Calculations on Sr3Sc2O6 (I4/mmm, tetragonal) with DFT (PBEsol) yield a volume of the unit cell (Z = 2) of 324.1 Å³ and a volume per atom of 14.73 Å³. With DFT (PBEsol), we obtain for Cs2H2STe (Pm) a volume of the unit cell of 205.7 Å³, a number of atoms in the cell of 6 and a volume per atom of 34.29 Å³. With PET-OMat-S (machine-learned potential), we obtain for SnGe3O8 (P2, monoclinic) a volume of the unit cell of 122.8 Å³ and a number of formula units Z of 1. Calculations on BaCu2PI (I4mm, tetragonal) with DFT (PBE) yield a volume of the unit cell of 255.3 Å³ and a number of atoms in the cell of 10. Calculations on bcc Ta with MACE-MPA-0 (machine-learned potential) yield a volume of the unit cell (2 atoms) of 36.55 Å³ and a volume per atom of 18.27 Å³. Calculations on AgCuGa2O4 (P-6m2, hexagonal) with PBEsol+U yield a volume of the unit cell of 91.66 Å³ and a number of formula units Z of 1. Calculations on SnZnO2 (Pmma, orthorhombic) with rVV10 yield a volume of the unit cell of 146.0 Å³, a number of atoms in the cell of 8 and a volume per atom of 18.25 Å³. Calculations on Ru2Si (Fm-3m, cubic) with HISS yield a volume of the unit cell of 169.1 Å³ and a number of atoms in the cell of 12. Calculations on dhcp Cu with GFN1-xTB (tight binding) yield a volume of the unit cell of 55.99 Å³ and a number of atoms in the cell of 4. With r²SCAN+rVV10, we obtain for L12 Ni3Fe a volume of the unit cell (4 atoms) of 42.95 Å³. Calculations on AlGePo (R-3m) with r²SCAN+rVV10 yield a volume of the unit cell (hexagonal axes) of 532.4 Å³, a number of atoms in the cell of 18 and a volume per atom of 29.58 Å³. Calculations on PtMoSe4 (P3m1) with rev-vdW-DF2 yield a volume of the unit cell of 128.7 Å³ and a number of formula units Z of 1. With DFT (r2SCAN), we obtain for TiGe2O6 (Pnnm, orthorhombic) a volume of the unit cell (18 atoms) of 174.4 Å³. With DFT (r2SCAN), we obtain for Sr7Ag24BeF48 (P1, triclinic) a volume of the unit cell of 1234 Å³ and a number of formula units Z of 1. Calculations on Sr2Ti2Sb2OF2 (I4/mmm, tetragonal) with DFT (PBEsol) yield a volume of the unit cell of 343.8 Å³ and a number of formula units Z of 2. With r²SCAN+rVV10, we obtain for Cs2Pb2Te3 (I213, cubic) a volume of the unit cell (28 atoms) of 1507 Å³. With DFT (r2SCAN), we obtain for Fe4Se5 (P4/n) a volume of the unit cell (Z = 2) of 436.3 Å³ and a volume per atom of 24.24 Å³. Calculations on W3Mn20C6 (R-3m, rhombohedral) with DFT (r2SCAN) yield a volume of the unit cell (hexagonal axes, 87 atoms) of 937.9 Å³ and a volume per atom of 10.78 Å³. With SevenNet-0 (machine-learned potential), we obtain for Sn3SiGe2O12 (P2, monoclinic) a volume of the unit cell of 304.0 Å³, a number of formula units Z of 1 and a volume per atom of 16.89 Å³. Calculations on Ba2CuUO6 (I4/m, tetragonal) with r²SCAN+U yield a volume of the unit cell of 297.6 Å³, a number of atoms in the cell of 20 and a volume per atom of 14.88 Å³. With DFT (PBEsol), we obtain for CdZn2O3 (Cm, monoclinic) a volume of the unit cell of 316.3 Å³ and a number of atoms in the cell of 24. With PET-MAD-S 1.6 (machine-learned potential), we obtain for TiNb2Ru3 (P4/mmm, tetragonal) a volume of the unit cell (6 atoms) of 93.13 Å³ and a volume per atom of 15.52 Å³. With DFT (PBEsol), we obtain for Rb2MgSiS4 (I-42m, tetragonal) a volume of the unit cell of 395.0 Å³ and a number of atoms in the cell of 16. Calculations on HgIn2GeN4 (I-42m, tetragonal) with r²SCAN+rVV10 yield a volume of the unit cell (16 atoms) of 230.2 Å³.